[r2SCAN shifted to the HSE06 gap] PdF2 (space group Pa-3): threshold energy for direct absorption of 10 per micrometer = 3.48 eV, α_dir(589 nm) = 0.00 per μm, ideal solar cell efficiency for a 0.5 μm thick absorber with direct absorption only = 2.3 %
[r2SCAN shifted to the HSE06 gap] Cs2BaZnF6 (space group Fm-3m): threshold energy for direct absorption of 10 per micrometer = 9.30 eV, α_dir(589 nm) = 0.00 per μm, ideal solar cell efficiency for a 0.5 μm thick absorber with direct absorption only = 0.0 %
[r2SCAN shifted to the HSE06 gap] IrCaRbH6 (space group F-43m): threshold energy for direct absorption of 10 per micrometer = 5.34 eV, α_dir(589 nm) = 0.00 per μm, ideal solar cell efficiency for a 0.5 μm thick absorber with direct absorption only = 0.0 %